Simulation summary

orthorhombic LaCo<sub>2</sub>Si (Cmcm) by DFT-r2SCAN (remark: metallic, and in good metals electrons carry most of the heat) -> Pugh's ratio B/G 2.21, longitudinal sound velocity 4.91 km/s, S-wave velocity V<sub>S</sub> 2.61 km/s, mean sound velocity v<sub>m</sub> 2.91 km/s, T<sub>D</sub> 336 K, glass limit of κ<sub>lat</sub> 0.85 W/m·K
hexagonal SrCuAs (P6<sub>3</sub>/mmc) by DFT-r2SCAN -> C44 39.13 GPa, Voigt-Reuss-Hill Poisson ratio ν<sub>VRH</sub> 0.211, speed of sound (longitudinal, polycrystalline) 4.742 km/s, polycrystalline transverse sound velocity 2.869 km/s, Debye temperature derived from elastic moduli 335.1 K
Hf2ZrN2 (R-3m) by DFT-r2SCAN -> λ<sub>ep</sub> 0.34, Σλ_ν/λ for the three lowest phonon branches (ν = 1–3) 24 %, superconducting transition temperature 0.12 K, T<sub>c</sub> (anisotropic) 0.11 K, McMillan superconducting critical temperature 0.14 K, Allen-Dynes superconducting critical temperature 0.14 K
tetragonal Sc<sub>5</sub>AgGa<sub>2</sub> (I4/mcm) by DFT-r2SCAN -> net magnetic moment μ 0.00 Bohr magnetons per atom
tetragonal Sc<sub>2</sub>FeSi<sub>2</sub> (P4/mbm) by DFT-r2SCAN -> nearest-neighbour spacing d(Si–Si) 2.42 Å, d<sub>NN</sub>(Fe–Si) 2.46 Å, d<sub>NN</sub>(Sc–Si) 2.68 Å
Mo3Al2C (P4132), (100) surface, ending in Mo over Al by DFT-r2SCAN -> surface formation energy 2.50 J/m2
Sr2ZrTiN4 (P4mm) by DFT-r2SCAN (remark: doubtful: two programs disagree under PBEsol) -> average high-frequency dielectric constant 6.720, mean long-wavelength refractive index 2.592
hexagonal CaCuBi (P6<sub>3</sub>/mmc) by r2SCAN+rVV10 (remark: has imaginary modes; may be too low, without LO-TO splitting) -> maximum phonon frequency 217 cm^-1
monoclinic Ba<sub>2</sub>Mg<sub>2</sub>MnF<sub>10</sub> (C2/m) by r2SCAN+U -> band gap pressure coefficient 34.8 meV/GPa, theoretical volume deformation potential of the band gap a<sub>V</sub> -2.44 eV, theoretical dE_g^dir/d ln V -2.38 eV, logarithmic derivative of the magnetic moment with respect to volume 0.00, bulk modulus (K) 70.2 GPa
CuSeO4 (C2/c) by r2SCAN+SOC -> Cu orbital magnetic moment (spin quantization axis along [2 0 −1]) 0.028 Bohr magnetons, μ<sub>orb</sub> of Cu (spins ∥ [0.55 0 1]) 0.042 Bohr magnetons
YbRuIrSi2 (I-4m2) by DFT-r2SCAN -> average Bader volume of Yb 14.9 Å^3, average Bader volume of Ru 18.9 Å^3, average Bader volume of Ir 22.6 Å^3, average Bader volume of Si 12.8 Å^3
Mg2ScSe3 (C2/m) by DFT-r2SCAN -> logarithmic derivative of the magnetic moment with respect to volume 1.27, bulk modulus (K) 67.3 GPa
rhombohedral Sc<sub>2</sub>SbAsO<sub>6</sub> (R3m) by HSE06+BSE -> E<sub>b</sub> (lowest direct exciton) 0.557 eV, first bright exciton energy E<sub>X</sub> 4.831 eV, refractive index at 589 nm including excitonic effects 2.168
orthorhombic ZrFeP (100) surface (Pnma), terminated by Fe over P and, on the other side, terminated by Zr over Zr by DFT-r2SCAN -> γ<sub>avg</sub> 2.28 J/m2, average of the principal surface stresses (mean of both faces, tension positive) 2.0 N/m
RbCuPu2S4 (Cmcm) by r2SCAN shifted to the HSE06 gap -> theoretical onset–gap separation (E<sub>onset</sub> − E<sub>gap</sub>) 0.02 eV, E<sub>onset</sub> (direct absorption, α = 10/μm) 1.66 eV, direct absorption coefficient at 589 nm 5.8 per μm, η<sub>max</sub> of an ideal 0.5 μm thick solar cell (direct transitions only) 31.1 %
monoclinic AmI<sub>2</sub> (P2<sub>1</sub>/c) by HISS -> maximum local spin moment 6.740 Bohr magnetons